Q: What does r2SCAN+U give for trigonal Ni5SiO8 (P-31m, No. 162)?
A: The V/N is 10 Å^3/atom.